Simulation summary

Ni2CuAl (I4/mmm)
functional: HSE06
computed energy band gap: 0.00 eV